Computed values

[r²SCAN+U+rVV10] V2Br3Cl in C2/m: mean Bader charge (V) = 1.37 e, mean Bader charge (Br) = -0.67 e, mean Bader charge (Cl) = -0.73 e
[DFT (r2SCAN)] KBeScSe3 in Cmcm: mean Bader charge (K) = 0.83 e, mean Bader charge (Be) = 1.63 e, mean Bader charge (Sc) = 1.82 e, mean Bader charge (Se) = -1.43 e